## rhombohedral Ag4 Eu1 Pd1 [R3m]
r2SCAN meta-GGA results
remark: the magnetic order is undecided
total spin moment per formula unit: 0.00 μB

## cubic In1 Mn4 Ni1 Se8 [F-43m]
r2SCAN meta-GGA results
remark: doubtful; another spin order may be lower
magnetic moment: 14.99 μB per formula unit

## Ba2MgMoO6 [R-3m]
r2SCAN meta-GGA results
magnetic moment: 0.00 μB/formula unit

## cubic Np1 Te1 [Fm-3m]
PBEsol+SOC results
remark: other calculations of this phase find no net moment
net magnetic moment: 3.77 μB/formula unit

## Hf2Fe3Si [P63/mmc]
DFT (PBEsol) results
total magnetic moment: 3.8 μB/formula unit

## orthorhombic O12 V2 W3 [Pbcn]
r2SCAN meta-GGA results
remark: the magnetic order is undecided
net magnetic moment: 4.00 μB per formula unit

## hexagonal Co1 Mn1 Si1 [P6_3/mmc]
DFT-LDA results
remark: other calculations of this phase find no net moment
total spin moment per formula unit: 2.25 μB

## tetragonal Cr1 Se1 [I-4m2]
AM05+SOC results
magnetic moment: 0.00 μB/formula unit

## orthorhombic Er1 Pt5 [Cmmm]
r2SCAN meta-GGA results
remark: another spin order may be lower
net magnetic moment: 2.79 μB/formula unit

## trigonal Co3 Mo1 Sb3 Sc2 [P3m1]
DFT (PBE) results
net moment: 0.00 μB/formula unit

## monoclinic F3 K1 O1 V1 [Pc]
r2SCAN+rVV10 results
net magnetic moment: 0.00 μB per formula unit

## orthorhombic Bi1 La3 O7 [Cmcm]
r2SCAN meta-GGA results
net moment per formula unit: 0.00 μB

## tetragonal Co2 Ir1 Pt1 [P4/nmm]
PBEsol+SOC results
remark: another spin order may be lower
total spin moment: 3.31 μB per formula unit

## trigonal Bi5 Ge1 Pt3 [P31m]
r2SCAN+rVV10 results
magnetic moment: 0.00 μB per formula unit

## Zr2RhCu [P21/m]
r2SCAN+rVV10 results
magnetic moment per formula unit: 0.00 μB

## Fe2O3 [Cmc21]
HSE06 hybrid DFT results
total spin moment: 0.00 μB/formula unit

## B2 VFe
AM05 results
total magnetic moment per formula unit: 0.71 μB

## rhombohedral Bi1 F6 Ni1 [R-3]
r2SCAN+U results
magnetic moment: 1.07 μB per formula unit

## GdCuCd7Zn7Te8Se8 [Cm]
r2SCAN+rVV10 results
remark: the magnetic order is undecided
magnetic moment: 7.00 μB per formula unit

## rhombohedral Be1 Fe4 V2 Zn1 [R-3m]
DFT (PBEsol) results
magnetic moment per formula unit: 1.69 μB

## orthorhombic Fe2 Mn1 [Fmmm]
DFT (PBEsol) results
remark: another spin order may be lower
magnetic moment: 4.95 μB/formula unit

## rhombohedral K1 Nd1 S2 [R-3m]
BEEF-vdW results
remark: other calculations of this phase find no net moment
net magnetic moment: 3.0 μB/formula unit

## orthorhombic Fe7 Mn1 [Cmmm]
DFT (PBEsol) results
remark: another spin order may be lower
magnetic moment: 15.62 μB/formula unit

## rhombohedral B6 O1 [R-3m]
r2SCAN+rVV10 results
net magnetic moment: 0.00 μB/formula unit